Simulation summary

Compound & Symmetry & Case & Functional & Remark & Result \\
\hline
amorphous Se-As-Ge (18 at.% As and 14 at.% Ge, balance Se) & - & - & r2SCAN with HSE06's shift & a learned potential made the glass & n at 1550 nm 2.563 \\
Cu2SiTe3 & No. 9 & - & r2SCAN and r2SCAN+rVV10 & - & high-frequency dielectric constant ε_∞ 14.4; ε_ionic 1.22; refr. index 3.80; n_max − n_min 0.378; optical reflectivity at photon energies below E_g 0.340; electronic polarisability 30.0 Å³ per formula unit \\
ZrO2 & Pca21 & F on O's site & the study of a defect in HSE06 (with r2SCAN's lattice and size correction) & - & HSE06 donor charge transition level below the conduction band minimum 0.36 eV; defect acceptor ionization energy E_A − E_V calculated with HSE06 5.17 eV; ionisation energy of the defect's deepest level with respect to the nearer band edge (HSE06) 0.36 eV \\
CsNiRhBr6 & No. 149 & - & r2SCAN+U+rVV10 & - & N_v at 300 K 1.6e+21 cm⁻³; separation of the two highest valence bands in the VBM spin channel 0.00 eV; magnitude of the VBM offset between spin channels 0.00 eV \\
Ag2SiS3 & No. 14 & Ag vacancy (Va_Ag) diffusion, ion charge: 1, path: the easiest that leads in all three directions & r2SCAN on a learned potential's paths & - & 3D migration barrier 0.16 eV \\
Sc2AlN3 & No. 139 & - & r2SCAN & - & lowest optical phonon frequency at Γ (imaginary shown as negative) -29.48 cm⁻¹ \\
Ta3O7F & No. 65 & - & HSE06 & - & computed direct band gap 4.42 eV \\
Mo3Rh2Pt2 & No. 2 & - & r2SCAN & - & density of states at the Fermi level with spin-orbit coupling 0.78 per eV per atom \\
Ca3Zn4Sn2 & No. 12 & - & r2SCAN & - & V_zz at the Sn nucleus 4.04 ×10²¹ V/m²; η_Q(Sn) 0.25 \\
Ga2UBr6 & P21/c & - & HSE06 & - & maximum absolute site-projected moment within U spheres 1.94 Bohr magnetons \\
(100)-oriented NiSi3P3 surface & No. 4 & SiP-terminated, with Si beneath & r2SCAN & - & work function φ 5.2 eV \\
Co2Al9 & No. 14 & Si at infinite dilution & r2SCAN & it replaces Al; with a chemical potential of -0.06 eV for the replaced atom & heat of solution ΔH_sol from the pure element 0.21 eV \\
Mn2Pd8In & No. 12 & - & r2SCAN & - & elastic constant C44 77.8 GPa; elastic constant C55 38.3 GPa; elastic constant C66 75.6 GPa; elastic constant C15 -18.4 GPa; elastic constant C25 -0.9 GPa; elastic constant C35 16.2 GPa \\
HfTiCSi & No. 160 & - & SevenNet-l3i5 (machine-learned potential) & - & elastic modulus C44 81.86 GPa; ν_VRH 0.308; longitudinal sound speed in the polycrystalline material 5.894 km/s; shear sound speed (polycrystalline) 3.101 km/s; Θ_D (elastic) 424.9 K \\
GdBiO4 & P21/c & - & HSE06 & - & high-frequency dielectric constant ε_∞ 4.96; refr. index 2.23; n_max − n_min 0.104; optical reflectivity at photon energies below E_g 0.145; electronic polarisability 11.2 Å³ per formula unit \\
Fe5Sb2 & No. 72 & - & r2SCAN & - & net magnetization 1.9 μB/atom \\
amorphous Zr65Ga24Ti11 oxide & - & - & r2SCAN with HSE06's shift & a learned potential made the glass & computed Tauc gap 4.549 eV; n at 633 nm 2.150 \\
CaMgP2O7 & P-1 & interstitial H & r2SCAN with HSE06 band edges & - & ε(-1/+1) − E_v 4.29 eV; E_c − ε(-1/+1) 2.92 eV \\
Cu3TaTeSe2S & No. 8 & - & r2SCAN + SOC & - & S (undoped, τ ∝ 1/DOS, 900 K) 707 uV/K \\
elpasolite Cs2KCrF6 & - & at 300 K & r2SCAN+U & - & frequency at which the normalised accumulated lattice thermal conductivity for 100 nm crystallites reaches 50% 44 cm⁻¹; frequency at which the normalised accumulated lattice thermal conductivity for 100 nm crystallites reaches 90% 166 cm⁻¹ \\
La3Mo4O16F & No. 2 & - & r2SCAN shifted to the HSE06 gap & - & refractive index in the long-wavelength limit 2.00; high-frequency dielectric constant ε_∞ 3.98; n(589 nm) 2.04; static electronic birefringence 0.072; birefringence at 589 nm 0.078; V_d 30 \\
LaEr3S6 & P21/m & - & r2SCAN & - & B/G 2.07; longitudinal wave velocity 4.68 km/s; transverse sound velocity 2.54 km/s; Debye sound velocity v_D 2.83 km/s; Debye temperature T_D 294 K; minimum lattice thermal conductivity κ_min 0.66 W/mK \\
Ba3FeS5 & No. 62 & - & r2SCAN+rVV10 & - & pressure coefficient of the highest-frequency mode 7.3 cm-1/GPa; mode Grüneisen parameter γ(ω_max) 0.82; smallest Gruneisen parameter of phonon modes at 50 cm-1 and above 0.68; bulk modulus B 46 GPa \\
UCu2P2 & P-3m1 & - & PBEsol & - & unit-cell parameter a 3.845 angstrom; c-axis lattice parameter 6.311 angstrom; crystal density 8.778 g/cm3; mean distance to the closest neighbouring atom 2.411 angstrom; shortest center-to-vertex distance in the Cu coordination polyhedron 2.326 angstrom; maximum first-shell Cu–neighbour separation r_max 2.360 angstrom \\